Calculated properties

| compound | space group | theory | remark | result |
|---|---|---|---|---|
| hexagonal Fe4TaHf | P63mc, no. 186 | r2SCAN | - | total spin moment 7.77 μB per formula unit |
| orthorhombic VZnS3 | C2221, no. 20 | r2SCAN+rVV10 | - | total spin moment per formula unit 0.00 μB |
| PbRuO3 | Pm-3m | r2SCAN | another spin order may be lower | total magnetic moment per formula unit 2.07 μB |
| cubic Ni3BaAs3 | Pm-3, no. 200 | r2SCAN | - | net magnetisation per formula unit 0.00 μ_B |